Simulation summary

[DFT-r2SCAN] Ca2Zn2SiN4 (space group C2/m, monoclinic): unit cell volume = 451.8 Å³, number of atoms in the cell = 36
[DFT (LDA)] LiH2N (space group P-421m, tetragonal): unit cell volume (Z = 2) = 53.09 Å³
[DFT-r2SCAN] Zn3MoO6 (space group P-421m, tetragonal): unit cell volume = 913.6 Å³, number of formula units Z = 8
[DFT-r2SCAN] PdPt2P (space group Cmcm, orthorhombic): unit cell volume = 241.1 Å³, number of formula units Z = 4, volume per atom = 15.07 Å³
[r²SCAN0] Ba7CdAl16O32 (space group P1): unit cell volume = 810.9 Å³, number of atoms in the cell = 56
[DFT-HSE06] Hg4STe3 (space group R3m, rhombohedral): unit cell volume (hexagonal axes) = 790.4 Å³, number of formula units Z = 3
[rigid-ion Morse (force field)] BaEr2CoO5 (space group Immm): unit cell volume = 248.0 Å³, number of formula units Z = 2
[PET-OMAD-S (machine-learned potential)] ScGe (space group I41/amd, tetragonal): unit cell volume (Z = 8) = 296.7 Å³, volume per atom = 18.54 Å³